compound & symmetry & theory & remark & magnetic moment per formula unit [μB] \\
\hline
Sr$_2$ThO$_4$ & #55 & DFT (PBEsol) & - & 0.00 \\
RbGa$_3$ & #119 & r2SCAN meta-GGA & - & 0.00 \\
TlMnF6 & R-3 & HSE06 hybrid DFT & another spin order may be lower & 3.97 \\
Mg$_3$Ga$_2$Te$_4$ & #141 & r²SCAN+rVV10 & - & 0.00 \\
Pb$_2$FeO$_3$ & #71 & DFT (PBEsol) & another spin order may be lower & 3.07 \\
Ta$_4$SbS & #51 & r2SCAN meta-GGA & - & 0.00 \\
Ni2P2O7 & C2/m & vdW-DF-cx & not the ground state & 4.00 \\
Ga4SiSb2Se & I-42m & r²SCAN+rVV10 & - & 0.00 \\
Co$_5$PdNi$_6$ & #65 & DFT (PBEsol) & - & 12.85 \\
TbOsO$_4$ & #14 & r2SCAN meta-GGA & 4f moments left out & 0.00 \\
VZrCrRu & #99 & r2SCAN meta-GGA & doubtful; another spin order may be lower & 0.67 \\
Pr$_2$MgGe$_2$ & #127 & r2SCAN meta-GGA & 4f moments left out & 0.00 \\
Sb$_2$Sr$_2$ZnFe$_2$O$_8$ & #139 & optB88-vdW & another spin order may be lower & 5.61 \\
Ag6Ge & P63/m & r²SCAN+rVV10 & - & 0.00 \\
In$_2$SbP & #122 & r²SCAN+rVV10 & - & 0.00 \\
(H$_3$O)UVO$_6$ & #14 & r²SCAN+rVV10 & - & 0.00 \\
GeP & Fm-3m & r²SCAN+rVV10 & - & 0.00 \\
YScS$_2$ & #227 & DFT (PBEsol) & - & 0.00 \\
Os3Si7 & Im-3m & r2SCAN meta-GGA & - & 0.00 \\
La$_5$Tl$_2$Bi$_2$ & #64 & r2SCAN meta-GGA & the magnetic order is undecided & 0.97 \\
Ca$_3$MnAl$_2$Si$_3$ & #194 & DFT (PBE) & - & 0.00 \\
FeCoB & #8 & DFT (PBE) & another spin order may be lower & 3.04 \\
GaAlTe$_3$ & #9 & HSE06 hybrid DFT & - & 0.00 \\
BaSnTeO$_6$ & #149 & HSE06+D3 & - & 0.00 \\
BaSrCuO$_3$ & #12 & r²SCAN+U & - & 0.00 \\
C15 TmPt$_2$ & - & DFT (PBE) & 4f moments left out & 0.00 \\
Cu2CdSiS4 & Pmn21 & r2SCAN meta-GGA & - & 0.00 \\
GaAl(BO$_3$)$_2$ & #13 & HSE06 hybrid DFT & - & 0.00 \\
MnCu14Sn & P4/mmm & DFT (PBEsol) & another spin order may be lower & 4.19 \\
Ta$_6$Fe$_{16}$Si$_7$ & #225 & DFT (PBEsol) & - & 0.00 \\
Ru2Ir2Co & Immm & DFT-LDA & - & 0.40 \\
RbIn$_3$Sn & #107 & r2SCAN meta-GGA & - & 0.00 \\